| compound | space group | functional | result |
|---|---|---|---|
| CaTa2O6 (calcium metatantalate) | P-3, No. 147 | PBE0 | unit-cell volume (Z = 1) 120.5 Å³ |
| KLuSe2O8 | R-3, No. 148 | r2SCAN meta-GGA | volume of the unit cell (hexagonal axes) 553.0 Å³; number of atoms in the cell 36 |
| AsGaY2N4 | Pm, No. 6 | DFT-LDA | cell volume (8 atoms) 117.7 Å³ |
| Ge3SSeTe | Cm | PET-OMat-S (machine-learned potential) | cell volume 296.2 Å³; number of atoms in the cell 12 |
| SnMn4Cs2Sb2 | I4/mmm, No. 139 | r2SCAN+rVV10 | cell volume V (Z = 2) 522.9 Å³ |
| C8H14N4O4S2Zn | C2/c, No. 15 | r2SCAN+rVV10 | conventional cell volume 1406 Å³; number of atoms in the cell 132 |
| GeSi7 | P-43m, No. 215 | GFN1-xTB (tight binding) | cell volume V 178.3 Å³; number of formula units Z 1 |
| RbBF4 (rubidium tetrafluoroborate) | Cmcm, No. 63 | AM05 | cell volume V 437.8 Å³; number of atoms in the cell 24; volume per atom 18.24 Å³ |
| Pt8Nb | I4/mmm, No. 139 | r2SCAN meta-GGA | unit cell volume 277.6 Å³; number of atoms in the cell 18; volume per atom 15.42 Å³ |
| In | Fm-3m | DFT (PBE) | unit cell volume 110.2 Å³; number of atoms in the cell 4 |
| PbBa4O5 | I4/m, No. 87 | SCAN+rVV10 | unit cell volume 404.4 Å³; number of formula units Z 2 |
| Sc4CuGaO | Cmcm | r2SCAN meta-GGA | volume of the unit cell (28 atoms) 496.4 Å³ |